First-principles data

| Crystal | Symmetry | Theory | Result |
|---|---|---|---|
| Ag<sub>2</sub>SbAsTe<sub>4</sub> | P2/m, No. 10 | r²SCAN+rVV10 | N(E<sub>F</sub>) including spin-orbit coupling 0.27 per eV per atom |
| Y10Si3Sb3 | P-62m | r²SCAN | optical dielectric constant (real part, 633 nm) 3.9; imaginary permittivity ε″ at 633 nm 15 |